r2SCAN+U gives Cu2V6O15 (P-1) a total magnetic moment per atom of 0.09 μ_B/atom.
r2SCAN meta-GGA predicts that Be2Ge2As3P (C2) has a lattice contribution to the thermal conductivity at 300 K, maximized over direction (Boltzmann equation, r2SCAN functional) of 41.74 W/m-K.
r2SCAN+rVV10 with HSE06 band edges predicts that the point defect V_Ge in Cd2GeSiAs4 (I-4) (in the growth that favours it most) (remark: further charges may be stable) has an E_f(q = -4, EF = E_VBM) of 5.74 eV.
r2SCAN+rVV10 gives YSi2 (10-10) (P6/mmm) deposited on BaO (100) (Fm-3m) (remark: this method failed a lab check: work of separation) an interfacial work of separation of 1.17 J m⁻².
r2SCAN meta-GGA gives PdPtAgAu (R3m) a resistivity–mean free path product along the worst axis of 19.2 ×10⁻¹⁶ Ω m².
r2SCAN+rVV10 predicts that C3H5N9O3 (P21) has a Pugh's ratio B/G of 1.87, a longitudinal elastic wave velocity (vl) of 4.39 km/s, a shear-wave speed cs of 2.46 km/s, an average acoustic velocity of 2.73 km/s, a Debye temperature (ΘD) of 384 K and a minimum phonon thermal conductivity of 1.2 W/m-K.
r2SCAN meta-GGA gives nickeline (NiAs) a ΔHf of -0.29 eV atom⁻¹. Experiment gives NiAs (P63/mmc) a formation enthalpy of -73.3 kJ/mol (298.15 K).
r2SCAN+rVV10 gives NdNi2Si2 (I4/mmm) (remark: 4f levels left out) a theoretical band gap of 0.00 eV.
r2SCAN+SOC gives BiCuSnS4 (Imma) (remark: The undoped crystal's own electrons and holes change the coefficient by 10 μV/K or more up to 10²⁰ per cm³ at 300 K, up to 10²⁰ at 600 K and up to 10²¹ at 900 K, and the second set's often at heavier doping and lower temperature too. Those values, of which some even have their sign reversed, hang on the overlap, and on giving electrons and holes the same relaxation time. r2SCAN can close a real gap. HSE06 gives these bands a gap of 0.29 eV) an intrinsic a-axis thermopower at 300 K of -37 uV/K, an intrinsic a-axis thermopower at 600 K of -44 uV/K, an intrinsic a-axis thermopower at 900 K of -61 uV/K, a b-axis Seebeck coefficient αb (undoped, T = 300 K) of 26 uV/K, a b-axis Seebeck coefficient αb (undoped, T = 600 K) of -7 uV/K and a b-axis Seebeck coefficient αb (undoped, T = 900 K) of -30 uV/K.
DFT (PBEsol) predicts that InGa2AlSb2As2 (Amm2) has a K0 of 56 GPa.
r2SCAN meta-GGA gives Li3Pu3TaS8 (R-3m) a resistivity–mean free path product along the worst axis of 382 ×10⁻¹⁶ Ω m² and a current spin polarization of 100 %.
r2SCAN+rVV10 predicts that SbAsTeSe2 (R3m) has a K0 of 36 GPa.
r2SCAN+rVV10 gives La2NiSnS6 (Pmc21) an atomic volume of 21.3 Å^3/atom.
HSE06 hybrid DFT predicts that BiSF (11-20) (P63mc) (4.0 Å film) has a theoretical band gap of 3.33 eV.
r2SCAN+rVV10 gives CsAg3SeS (P3m1) a modulus of elasticity in shear of 8.6 GPa, a Young modulus of 21.6 GPa, a Poisson's ratio (μ) of 0.25, a ρ of 5.21 g cm⁻³, a B of 10.3 GPa and a universal anisotropy index (5G_V/GR + KV/KR − 6) of 7.0.
MS1 gives Zr2Ta2FeCo (P4212) a ΔHf of -0.10 eV atom⁻¹.